Simulation summary

r²SCAN+rVV10 shifted to the HSE06 gap gives K3GaS3 (P21/c) a n(589 nm) at 52° from the a axis of 1.97, a refractive index n_b at 589 nm of 1.98 and a 589 nm refractive index for polarization 14° off the c-axis of 2.01. DFT (r2SCAN) gives hexagonal CuSrOSe (#186) a selenium electric field gradient (V_zz) of -11.7 ×10²¹ V/m² and an EFG asymmetry parameter η at the Se site of 0.00. r²SCAN+rVV10 predicts that tetragonal CrCu2Se4 (#121) (300 K) has a 50% thermal conductivity accumulation frequency at 100 nm grain size of 50 cm⁻¹ and a 90% thermal conductivity accumulation frequency at 100 nm grain size of 123 cm⁻¹. DFT (r2SCAN) gives hexagonal Ir3CaSi2 (#191) an Ir 5d orbital occupancy per atom of 8.2, a DOS-weighted average of E − E_F over occupied Ir 5d states of -3.12 eV, a Si 3p orbital occupancy per atom of 2.8 and a DOS-weighted average of E − E_F over occupied Si 3p states of -4.72 eV. DFT (r2SCAN) gives LiLa5Si4ON10 (P1) a hole eff. mass (15° from a) of 1.4 mₑ, a hole effective mass m_h* at 11° from the b* axis of 2.3 mₑ and a hole effective mass at 6° from the c axis of 3.5 mₑ. DFT (r2SCAN) gives trigonal Rh12Y2Si7 (#147) a reflectivity at 450 nm of 53 %, a reflectivity at 550 nm of 57 %, a reflectivity at 633 nm of 59 % and a reflectivity at 650 nm of 58 %. DFT (r2SCAN) gives amorphous ZnInWOx (Zn:In:W = 67:17:16) (remark: a learned potential made the glass) a dielectric constant κ (static) of 15.253. r²SCAN+rVV10 predicts that monoclinic C11H17CoNO7S2 (#15) has an absolute difference between majority- and minority-spin VBM energies of 0.54 eV and a width of the fully spin-polarized energy window above the CBM of 0.21 eV.